{"formula": "In13N3", "sg": "R3m", "xc": "r2SCAN+rVV10", "volume of the conventional unit cell (hexagonal axes, 48 atoms) [Å³]": 1071}
{"formula": "BeZn2S2Te", "sg": "Imm2", "xc": "PET-OMat-S (machine-learned potential)", "unit-cell volume (12 atoms) [Å³]": 252.0}
{"formula": "Mg4SbAsN", "sg": "Cmcm", "xc": "PBEsol", "unit cell volume [Å³]": 504.2, "number of formula units Z": 4, "volume per atom [Å³]": 18.01}
{"formula": "Al2AsSb", "sg": "P3m1", "xc": "PET-MAD-S 1.6 (machine-learned potential)", "unit cell volume (4 atoms) [Å³]": 104.8}
{"formula": "LaZrNi4Ga2", "sg": "P-6m2", "xc": "r2SCAN+rVV10", "unit-cell volume [Å³]": 127.6, "number of formula units Z": 1}
{"formula": "Cd3HgSb4As4", "sg": "R3m", "xc": "HSE06", "volume of the conventional unit cell (hexagonal axes) [Å³]": 921.4, "number of formula units Z": 3}
{"formula": "Mg2LaCuP3", "sg": "P63/mmc", "xc": "PET-MAD-S 1.6 (machine-learned potential)", "cell volume (Z = 2) [Å³]": 309.1}
{"formula": "Sr4Mn3ReSi4", "sg": "I-42m", "xc": "PET-OMat-S (machine-learned potential)", "unit cell volume [Å³]": 572.3, "number of formula units Z": 2}
{"formula": "RbGe3As3", "sg": "Pnma", "xc": "r2SCAN", "unit cell volume [Å³]": 775.3, "number of atoms in the cell": 28}
{"formula": "Ac4N2O3", "sg": "C2/m", "xc": "TM", "unit cell volume (18 atoms) [Å³]": 384.8, "volume per atom [Å³]": 21.38}
{"formula": "Hg7S2Se2Te3", "sg": "C2/m", "xc": "MACE-MPA-0 (machine-learned potential)", "volume of the unit cell [Å³]": 735.6, "number of atoms in the cell": 28, "volume per atom [Å³]": 26.27}
{"formula": "rock-salt MgSe", "sg": "Fm-3m", "xc": "PBEsol", "unit cell volume [Å³]": 161.8, "number of formula units Z": 4}
{"formula": "Rb2K2OCl2", "sg": "I4/mmm", "xc": "r2SCAN+rVV10", "volume of the unit cell [Å³]": 421.0, "number of formula units Z": 2}
{"formula": "Ge2SnS2Te", "sg": "Imm2", "xc": "AM05", "unit cell volume (12 atoms) [Å³]": 286.9, "volume per atom [Å³]": 23.91}
{"formula": "MnFe2Co", "sg": "P4mm", "xc": "MEAM (force field)", "volume of the unit cell (Z = 1) [Å³]": 46.55}
{"formula": "Al2O3", "sg": "R3m", "xc": "r2SCAN", "conventional cell volume (hexagonal axes) [Å³]": 135.2, "number of formula units Z": 3, "volume per atom [Å³]": 9.014}
{"formula": "ScZrCdZn", "sg": "P4mm", "xc": "MACE-MPA-0 (machine-learned potential)", "unit cell volume [Å³]": 81.07, "number of formula units Z": 1, "volume per atom [Å³]": 20.27}
{"formula": "Pt5Ag4", "sg": "I4/mmm", "xc": "EAM (force field)", "cell volume [Å³]": 275.0, "number of atoms in the cell": 18}
{"formula": "Pb2GeTa4O13", "sg": "P21", "xc": "r2SCAN", "cell volume [Å³]": 588.8, "number of formula units Z": 2}
{"formula": "Zr3NbC4", "sg": "R-3m", "xc": "r2SCAN", "volume of the conventional unit cell (hexagonal axes) [Å³]": 301.7, "number of formula units Z": 3, "volume per atom [Å³]": 12.57}
{"formula": "MgAlF5", "sg": "C2/c", "xc": "r2SCAN", "conventional cell volume [Å³]": 312.5, "number of atoms in the cell": 28, "volume per atom [Å³]": 11.16}
{"formula": "InVO3", "sg": "Pnma", "xc": "r2SCAN+U", "unit cell volume (20 atoms) [Å³]": 217.2}
{"formula": "SnPbGe2", "sg": "P-4m2", "xc": "LAK", "unit cell volume (Z = 1) [Å³]": 130.4, "volume per atom [Å³]": 32.60}
{"formula": "TaNb2P3", "sg": "P3m1", "xc": "PET-MAD-S 1.6 (machine-learned potential)", "unit cell volume (Z = 2) [Å³]": 235.7}
{"formula": "CaBeAsH", "sg": "P3m1", "xc": "PBEsol+D3(BJ)", "unit cell volume [Å³]": 54.03, "number of atoms in the cell": 4, "volume per atom [Å³]": 13.51}
{"formula": "UCu4Al8", "sg": "I4/mmm", "xc": "r2SCAN", "remark": "doubtful: the cell isn't fully relaxed", "unit cell volume [Å³]": 390.2, "number of atoms in the cell": 26}
{"formula": "Hg6S3Te2Se", "sg": "P31m", "xc": "PET-OMAD-S (machine-learned potential)", "volume of the unit cell (Z = 1) [Å³]": 346.6}
{"formula": "γ-CuBr", "sg": "F-43m", "xc": "PBE", "cell volume V (Z = 4) [Å³]": 187.5}
{"formula": "Ti2FeIr2PdZnGa", "sg": "I212121", "xc": "SevenNet-l3i5 (machine-learned potential)", "remark": "doubtful: it relaxed to a cell whose proportions differ from the given one's by over 8%", "cell volume [Å³]": 453.8, "number of formula units Z": 4}
{"formula": "Ga2Al2Sb3As", "sg": "Fmm2", "xc": "PET-OMat-S (machine-learned potential)", "cell volume (32 atoms) [Å³]": 909.8}
{"formula": "La2Sn2Te", "sg": "R-3m", "xc": "HSEsol+SOC", "unit cell volume (hexagonal axes, Z = 3) [Å³]": 466.7}
{"formula": "Zn3PbSSe2Te", "sg": "Pm", "xc": "PET-OMAD-S (machine-learned potential)", "unit cell volume (Z = 1) [Å³]": 208.9}